crystal  symmetry  functional  volume of the unit cell [Å³]  number of formula units Z
TiMoN2  P-6m2  TPSS  46.02  1